Sr6Si2NCl (Fm-3m) by r2SCAN+rVV10 => NN Sr–N separation 2.48 Å, NN Sr–Cl separation 2.82 Å, NN Sr–Si separation 3.75 Å
TbRh2B2C (I4/mmm) by DFT (r2SCAN) => NN B–C separation 1.49 Å, NN Rh–B separation 2.18 Å, NN Tb–C separation 2.67 Å